First-principles data

According to r2SCAN+rVV10, Y2AsTe3 (P-4m2) has a cell volume of 160.3 Å³ and a number of atoms in the cell of 6.
At the r2SCAN+U+rVV10 level, AgPdCrF6 (R3) shows a conventional cell volume (hexagonal axes) of 366.7 Å³, a number of formula units Z of 3 and a volume per atom of 13.58 Å³.
According to r2SCAN, YAgS2 (P3m1) has a unit cell volume (4 atoms) of 93.44 Å³ and a volume per atom of 23.36 Å³.
At the r2SCAN level, CoAuZn6 (C2/m) shows a unit cell volume of 226.9 Å³ and a number of atoms in the cell of 16.
According to r2SCAN+rVV10, gamma-BiB3O6 (P21/c) has a cell volume (40 atoms) of 375.6 Å³.
At the r2SCAN level, HfScLiCuSn4 (Pmm2) shows a cell volume of 163.0 Å³ and a number of atoms in the cell of 8.
According to TPSS, wurtzite GeC (P63mc) has a cell volume V of 47.54 Å³, a number of atoms in the cell of 4 and a volume per atom of 11.88 Å³.
At the PBE level, Ti2ZnSn (Pmmm) shows a cell volume V of 70.41 Å³ and a number of formula units Z of 1.
At the CHGNet 0.3.0 (machine-learned potential) level, SrCaZr2O6 (P4/mmm) shows a unit-cell volume (10 atoms) of 146.2 Å³ and a volume per atom of 14.62 Å³.
According to r2SCAN, SrCa2PdPt8 (R-3m) has a unit-cell volume (hexagonal axes, 36 atoms) of 670.7 Å³.
At the LDA level, Sc4C2Ge (R3m) shows a unit cell volume (hexagonal axes, Z = 3) of 372.5 Å³.
At the r2SCAN level, Sc2V3Fe (P6_3/mmc) shows a volume of the unit cell (Z = 2) of 188.8 Å³ and a volume per atom of 15.73 Å³.
At the PBE+U level, Co4OF6 (Ccce) shows a cell volume V of 488.8 Å³ and a number of formula units Z of 4.
At the PBEsol level, AgCuAl2Se4 (I-42m) shows a unit cell volume of 361.7 Å³, a number of atoms in the cell of 16 and a volume per atom of 22.61 Å³.
At the r2SCAN level, TaVC (P2_1/m) shows a conventional cell volume of 74.58 Å³ and a number of atoms in the cell of 6.
At the r2SCAN level, Hf2ZrCo9 (R-3m) shows a volume of the conventional unit cell (hexagonal axes, 36 atoms) of 450.5 Å³.
According to PBEsol, La3AgAl3Ge2 (P-62m) has a unit-cell volume of 202.8 Å³ and a number of atoms in the cell of 9.
At the PET-OMAD-S (machine-learned potential) level, chalcopyrite AgAlSe2 shows a volume of the unit cell of 385.2 Å³ and a number of atoms in the cell of 16.
At the HSE06 level, KMgSbBr2Cl4 (C2) shows a unit-cell volume of 575.6 Å³ and a number of atoms in the cell of 18.
At the PBEsol level, Cr3Pt2Pd5 (P4/mmm) shows a unit cell volume of 136.4 Å³ and a number of atoms in the cell of 10.
At the LDA level, chalcopyrite ZnGeP2 shows a cell volume (Z = 4) of 306.9 Å³.
At the r2SCAN level, CoAu2O5 (C2) shows a cell volume V (Z = 8) of 790.4 Å³ and a volume per atom of 12.35 Å³.
According to r2SCAN+rVV10, SrIn2SnCl6 (R3) has a unit cell volume (hexagonal axes, Z = 3) of 874.5 Å³.
According to rev-vdW-DF2, ZnSn3O4 (P4mm) has a unit cell volume (16 atoms) of 282.3 Å³.